Simulation summary

Ba3Sc2WO9 (space group P-3m1, no. 164), (10-10) face, half a layer of O termination above BaSc / DFT-r2SCAN / filled surface-state level above Ev 0.16 eV / direction-averaged surface stress (tensile positive) 0.8 N/m
CsCuS4 (space group P212121), (011) surface, ending in Cs over S / r2SCAN+rVV10 / filled surface-state level above Ev 0.18 eV / depth of empty surface states below the conduction band minimum 0.12 eV / direction-averaged surface stress (tensile positive) 0.1 N/m